[DFT-PBEsol] Nb2WCrC2 [P4mm], neutral W vacancy, 24-atom cell: density of states within about 0.4 eV of the Fermi level = 0.500 states/eV per atom
[DFT-HSE06] BaCu2GaSe4 [I-42m, No. 121]: density of states within about 0.4 eV of the Fermi level = 0.317 states/eV per atom
[DFT-PBEsol] LaY2O4 [Cmcm, No. 63], (001)-plane biaxial strain: +1.5%, cell clamped out of plane (remark: doubtful: the average over energy may be far from the value at the Fermi level itself, and can even change the other way): density of states within about 0.4 eV of the Fermi level = 0.265 states/eV per atom
[DFT-r2SCAN] Y3Zr3TaN8 [R-3m, No. 166]: density of states within about 0.4 eV of the Fermi level = 0.176 states/eV per atom
[DFT-r2SCAN] VZn2Ga [P4/mmm, No. 123], neutral vanadium-on-zinc antisite defect, 32 atoms per supercell: density of states within about 0.4 eV of the Fermi level = 0.372 states/eV per atom
[revTPSS] BaSrMgPd [R3m, No. 160], neutral H_i, 28 atoms per supercell: density of states within about 0.4 eV of the Fermi level = 0.732 states/eV per atom
[DFT-PBEsol] TaV [Pm-3m], 1 + 1 superlattice: density of states within about 0.4 eV of the Fermi level = 1.583 states/eV per atom, Drude plasma energy (mean over directions) = 8.402 eV, resistivity times mean free path, ρλ (mean over directions) = 3.765 10⁻¹⁶ Ω m²
[DFT-r2SCAN] HfMoGe [Pnma, No. 62], +0.5% (010) biaxial strain: density of states within about 0.4 eV of the Fermi level = 0.422 states/eV per atom, energy relative to the unstrained cell = 0.722 meV/atom, mean in-plane stress, positive in tension = 1.341 GPa
[DFT-PBEsol] Cu12Zn3Sn [P4/mmm]: density of states within about 0.4 eV of the Fermi level = 0.289 states/eV per atom
[DFT-HSE06] Ba3ScPb2O9 [P-3m1, No. 164], Sb_Pb, 1 of 4 replaced (remark: doubtful: a missing or small moment may come from starting with too little spin, or none): density of states within about 0.4 eV of the Fermi level = 0.407 states/eV per atom
[N12] HfZrAsN [R3m, No. 160]: density of states within about 0.4 eV of the Fermi level = 0.128 states/eV per atom
[optB88-vdW] TaMo3Se3Te5 [P3m1, No. 156]: density of states within about 0.4 eV of the Fermi level = 0.292 states/eV per atom
[rSCAN] Ba2SrAl2SnSe9 [P-3m1, No. 164]: density of states within about 0.4 eV of the Fermi level = 0.544 states/eV per atom
[DFT-HSE06] Sr3Ru4Sn4 [I-43m, No. 217], Pb_Sn, with 12.5% lead: density of states within about 0.4 eV of the Fermi level = 0.506 states/eV per atom
[DFT-r2SCAN] V2W4CN5 [P3m1]: density of states within about 0.4 eV of the Fermi level = 0.358 states/eV per atom
[DFT-r2SCAN] YNi3Tl2 [Cmmm, No. 65]: density of states within about 0.4 eV of the Fermi level = 0.872 states/eV per atom